DFT results

Calculations on K2W2O7 (P21/c) with HSE06, on the structure from r²SCAN, of the electrons alone, at long wavelengths yield a birefringence in HSE06 of 0.227 and a refractive index in HSE06 of 1.898.